According to r²SCAN, a P dopant on a N site in wurtzite GaN has a (+/0) charge transition level above the VBM of -0.08 eV.

According to HSE06, B on Si's site in Si(CN2)2 (Pn-3m) (remark: further charges may be stable; The perfect crystal gains by a distortion that a defect or a carrier set off in another calculation, so it is probably unstable at 0 K, and these numbers are for the undistorted form) has a (+/0) charge transition level above the VBM of 0.28 eV, a (+/0) charge transition level below the CBM of 5.29 eV, a (0/−) charge transition level above the VBM of 0.76 eV and a (0/−) charge transition level below the CBM of 4.82 eV.

At the r2SCAN with HSE06 band edges level, P on Si's site in AgCuCdSiS4 (I-4) (remark: further charges may be stable) shows a (+/−) charge transition level above the VBM of 1.87 eV and a (+/−) charge transition level below the CBM of 0.25 eV.

According to DD-RSH-CAM, an O self-interstitial in monoclinic ZrO2 has a (2+/+) charge transition level above the VBM of 1.52 eV, a (2+/+) charge transition level below the CBM of 4.65 eV, a (+/0) charge transition level above the VBM of 1.56 eV, a (+/0) charge transition level below the CBM of 4.60 eV, a (0/2−) charge transition level above the VBM of 3.22 eV and a (0/2−) charge transition level below the CBM of 2.94 eV.

At the HSE06 level, a Tl dopant on a Si site in glassy Si2N2O (arithmetic mean over sites) (remark: this method failed its lab check in oxides; a learned potential made the glass) shows a (0/−) charge transition level above the VBM of 0.82 eV, a (0/−) charge transition level below the CBM of 3.86 eV, a (−/2−) charge transition level above the VBM of 3.53 eV and a (−/2−) charge transition level below the CBM of 1.16 eV.

According to r2SCAN with HSE06 band edges, interstitial Cu in Ir2S3 (Pbcn) has a (+/0) charge transition level above the VBM of 1.73 eV and a (+/0) charge transition level below the CBM of 0.05 eV.

According to DD-RSH-CAM, an As dopant on an O site in cubic Sc2O3 (No. 206) (remark: further charges may be stable) has a (3+/+) charge transition level above the VBM of 3.53 eV, a (3+/+) charge transition level below the CBM of 3.75 eV, a (+/−) charge transition level above the VBM of 4.50 eV and a (+/−) charge transition level below the CBM of 2.78 eV.

According to r2SCAN with HSE06 band edges, a Ca self-interstitial in CaGa2O4 (No. 33) (remark: further charges may be stable) has a (2+/+) charge transition level above the VBM of 4.72 eV, a (2+/+) charge transition level below the CBM of 0.15 eV, a (+/0) charge transition level above the VBM of 4.83 eV and a (+/0) charge transition level below the CBM of 0.04 eV.